crystal & space group & case & method & remark & result \\
\hline
Cs4Cu3F10 & C2 & - & r2SCAN meta-GGA & - & bulk modulus B$_{0}$ 32 GPa \\
antimony trisulfide & No. 12 & F-for-S substitution (FS), Wyck. 4i, x/a = 0.43, y/b = 0, z/c = 0.66 & DD-RSH-CAM & - & (1-/1+) level relative to the valence band maximum 1.56 eV; (1-/1+) level's depth below the conduction band minimum 0.19 eV \\
ordered Rb$_{0.5}$Li$_{0.5}$Cl & No. 63 & - & HSE06 hybrid DFT & - & calculated minimum direct energy gap 6.55 eV; calculated band gap with SOC 6.53 eV \\
ordered Cd$_{0.5}$Mg$_{0.5}$Se$_{0.75}$Te$_{0.25}$ & No. 156 & - & r2SCAN meta-GGA & - & calculated E$_{g}$ (direct) 1.017 eV \\
calcium zinc germanide Ca$_{2}$Zn$_{3}$Ge & No. 26 & - & r2SCAN meta-GGA & - & avg. Im ε$_{inter}$ for λ from 800 to 2500 nm 21 \\
C13H9BrN2O2Se & P21/c & - & rVV10 & without LO-TO splitting & highest-frequency Γ mode without LO–TO splitting 3137 cm-1 \\
intermetallic TiAl$_{5}$TaRe$_{2}$ & No. 8 & - & r2SCAN meta-GGA & - & volumetric mass density 8.947 g cm⁻³; mean distance to the closest neighbouring atom 2.650 Å; cell length a 9.650 Å; cell length b 3.264 Å; lattice constant c 9.133 Å; ∠(a, c) of the conventional cell 108.2 ° \\
Co2SnAs & P21/c & - & r2SCAN meta-GGA & - & Co 3d PDOS at E$_{F}$ (states/eV/Co atom) 0.15; Sn 5s PDOS at E$_{F}$ (states/eV/Sn atom) 0.007; Sn 5p PDOS at E$_{F}$ (states/eV/Sn atom) 0.026; As 4s PDOS at E$_{F}$ (states/eV/As atom) 0.008; As 4p PDOS at E$_{F}$ (states/eV/As atom) 0.038 \\
zinc tin selenide ZnSnSe$_{3}$ & No. 148 & - & DFT (PBEsol) & - & frequency of the lowest Γ-point optical mode (negative values denote imaginary frequencies) 48.22 cm-1 \\
intermetallic Y$_{3}$IrAg$_{2}$ & No. 65 & - & r2SCAN meta-GGA & - & unscreened free-carrier plasma energy ħω_p 4.27 eV; minimum Drude plasma frequency over polarization directions 3.99 eV; energy of the lowest-lying plasmon 11.75 eV; plasmonic quality factor −ε$_{1}$/ε$_{2}$ at 633 nm 0.33; absorptance averaged over the solar spectrum in the opaque limit 41 %; luminous transmittance of a 10 nm thick film 45 % \\
MnAgZnIn & P4mm & -2.25% uniaxial strain along [110] & DFT-LDA & - & net magnetization 0.8 μB per atom \\
radium osmium oxide Ra$_{3}$OsO$_{6}$ & No. 87 & - & r2SCAN meta-GGA & - & intraband plasma frequency 0.70 eV; r.m.s. Fermi speed 1.14 ×10⁵ m/s; electrical resistivity times electron MFP 151 ×10⁻¹⁶ Ω m²; minimum plasma frequency 0.19 eV; maximum plasma frequency 0.85 eV; figure of merit ρλ along the optimal transport axis 105 ×10⁻¹⁶ Ω m² \\
zirconium aluminum carbide ZrAl$_{8}$C$_{7}$ & No. 166 & - & r2SCAN+SOC & The undoped crystal's own electrons and holes change the coefficient by 10 μV/K or more up to 10²⁰ per cm³ at 300 K, up to 10²¹ at 600 K and up to 10²¹ at 900 K, and the second set's often at heavier doping and lower temperature too. Those values, of which some even have their sign reversed, hang on the overlap, and on giving electrons and holes the same relaxation time. r2SCAN can close a real gap. HSE06 gives these bands a gap of 0.30 eV & ratio of a-axis electrical conductivity to relaxation time at room temperature without doping 10 ×10¹⁸ per Ω m s; ratio of a-axis electrical conductivity to relaxation time at 600 K without doping 20 ×10¹⁸ per Ω m s; ratio of a-axis electrical conductivity to relaxation time at 900 K without doping 30 ×10¹⁸ per Ω m s \\
K$_{3}$Ge(OH)S$_{3}$·H$_{2}$O & No. 2 & S-on-O antisite (SO), Wyck. 2i, x/a = 0.4, y/b = 0.0, z/c = 0.29 & r2SCAN with HSE06 band edges & further charges may be stable & unpaired electron count at charge +1 1; unpaired electron count at charge 0 0.00 \\
Hf2ZrPtS8 & C2/m & - & DFT (PBEsol) & - & average volume per atom 21 Å³/atom \\
intermetallic YCu$_{2}$ & No. 74 & - & r2SCAN meta-GGA & - & elastic tensor component C$_{11}$ 135 GPa; elastic tensor component C$_{12}$ 64.3 GPa; elastic tensor component C$_{13}$ 94.8 GPa; elastic tensor component C$_{22}$ 110 GPa; elastic tensor component C$_{23}$ 60.9 GPa; elastic tensor component C$_{33}$ 123 GPa \\